InSe2 (P2_1/c, #14) / r2SCAN+rVV10 / lattice contribution to the thermal conductivity along a at 300 K (Boltzmann transport, r2SCAN functional) 0.67 W/m-K / lattice thermal cond. κ_latt ∥ b (T = 300 K, r2SCAN, Boltzmann eq.) 3.06 W/m-K / c-axis phonon thermal conductivity κ_ph at T = 300 K (Boltzmann transport equation, r²SCAN meta-GGA) 1.52 W/m-K / mean free path above which phonons carry half of the heat at 300 K (Boltzmann transport, r²SCAN) 15.5 nm / r2SCAN-BTE orientationally averaged lattice thermal conductivity at 300 K in the isotopically pure limit 1.75 W/m-K / τ_4ph⁻¹/τ_tot⁻¹ for heat-carrying modes (r2SCAN-BTE, T = 300 K) 11.1 %
Mg3WN4 (Pmn2_1, #31) / DFT-r2SCAN / lattice contribution to the thermal conductivity along a at 300 K (Boltzmann transport, r2SCAN functional) 38.73 W/m-K / lattice thermal cond. κ_latt ∥ b (T = 300 K, r2SCAN, Boltzmann eq.) 31.68 W/m-K / c-axis phonon thermal conductivity κ_ph at T = 300 K (Boltzmann transport equation, r²SCAN meta-GGA) 41.81 W/m-K / mean free path above which phonons carry half of the heat at 300 K (Boltzmann transport, r²SCAN) 207.2 nm / r2SCAN-BTE orientationally averaged lattice thermal conductivity at 300 K in the isotopically pure limit 38.80 W/m-K / τ_4ph⁻¹/τ_tot⁻¹ for heat-carrying modes (r2SCAN-BTE, T = 300 K) 2.0 %
Ba6ZrO8 (Fm-3m, #225) / DFT-r2SCAN / lattice contribution to the thermal conductivity along a at 300 K (Boltzmann transport, r2SCAN functional) 1.80 W/m-K / lattice thermal cond. κ_latt ∥ b (T = 300 K, r2SCAN, Boltzmann eq.) 1.80 W/m-K / c-axis phonon thermal conductivity κ_ph at T = 300 K (Boltzmann transport equation, r²SCAN meta-GGA) 1.80 W/m-K / mean free path above which phonons carry half of the heat at 300 K (Boltzmann transport, r²SCAN) 9.1 nm / r2SCAN-BTE orientationally averaged lattice thermal conductivity at 300 K in the isotopically pure limit 1.81 W/m-K / τ_4ph⁻¹/τ_tot⁻¹ for heat-carrying modes (r2SCAN-BTE, T = 300 K) 12.6 %
Ca2TiSnSi2O10 (P-1, #2) / DFT-r2SCAN / lattice contribution to the thermal conductivity along a at 300 K (Boltzmann transport, r2SCAN functional) 2.97 W/m-K / lattice thermal cond. κ_latt ∥ b (T = 300 K, r2SCAN, Boltzmann eq.) 3.01 W/m-K / c-axis phonon thermal conductivity κ_ph at T = 300 K (Boltzmann transport equation, r²SCAN meta-GGA) 2.19 W/m-K / mean free path above which phonons carry half of the heat at 300 K (Boltzmann transport, r²SCAN) 7.0 nm / r2SCAN-BTE orientationally averaged lattice thermal conductivity at 300 K in the isotopically pure limit 2.85 W/m-K / τ_4ph⁻¹/τ_tot⁻¹ for heat-carrying modes (r2SCAN-BTE, T = 300 K) 17.0 %
Er2TeS2 (Immm, #71) / r2SCAN+rVV10 / lattice contribution to the thermal conductivity along a at 300 K (Boltzmann transport, r2SCAN functional) 5.12 W/m-K / lattice thermal cond. κ_latt ∥ b (T = 300 K, r2SCAN, Boltzmann eq.) 4.78 W/m-K / c-axis phonon thermal conductivity κ_ph at T = 300 K (Boltzmann transport equation, r²SCAN meta-GGA) 2.65 W/m-K / mean free path above which phonons carry half of the heat at 300 K (Boltzmann transport, r²SCAN) 18.8 nm / r2SCAN-BTE orientationally averaged lattice thermal conductivity at 300 K in the isotopically pure limit 4.24 W/m-K / τ_4ph⁻¹/τ_tot⁻¹ for heat-carrying modes (r2SCAN-BTE, T = 300 K) 25.5 %
Ga2SnTe (I-42d, #122) / r2SCAN+rVV10 / lattice contribution to the thermal conductivity along a at 300 K (Boltzmann transport, r2SCAN functional) 9.71 W/m-K / lattice thermal cond. κ_latt ∥ b (T = 300 K, r2SCAN, Boltzmann eq.) 9.71 W/m-K / c-axis phonon thermal conductivity κ_ph at T = 300 K (Boltzmann transport equation, r²SCAN meta-GGA) 8.45 W/m-K / mean free path above which phonons carry half of the heat at 300 K (Boltzmann transport, r²SCAN) 146.1 nm / r2SCAN-BTE orientationally averaged lattice thermal conductivity at 300 K in the isotopically pure limit 9.45 W/m-K / τ_4ph⁻¹/τ_tot⁻¹ for heat-carrying modes (r2SCAN-BTE, T = 300 K) 13.0 %
AsSe2 (C2, #5) / r2SCAN+D4 / lattice contribution to the thermal conductivity along a at 300 K (Boltzmann transport, r2SCAN functional) 1.28 W/m-K / lattice thermal cond. κ_latt ∥ b (T = 300 K, r2SCAN, Boltzmann eq.) 1.05 W/m-K / c-axis phonon thermal conductivity κ_ph at T = 300 K (Boltzmann transport equation, r²SCAN meta-GGA) 0.58 W/m-K / τ_4ph⁻¹/τ_tot⁻¹ for heat-carrying modes (r2SCAN-BTE, T = 300 K) 17.2 % / mean free path above which phonons carry half of the heat at 300 K (Boltzmann transport, r²SCAN) 9.1 nm / r2SCAN-BTE orientationally averaged lattice thermal conductivity at 300 K in the isotopically pure limit 0.87 W/m-K